Computed values

With r2SCAN, we obtain for In2Ga2AlAs4P [Cm] a V/N of 24.4 Å³/atom.
With PET-MAD-S 1.6 (machine-learned potential), we obtain for Cu4Cd2SiGeSe4Te4 [P1] a V/N of 25.4 Å³/atom.
Calculations on Sc3ZrSi8 [Pmm2] with r2SCAN yield a V/N of 16.8 Å³/atom.
With vdW-DF-cx, we obtain for BaGeP2Se8 [C2/m] a V/N of 25.1 Å³/atom.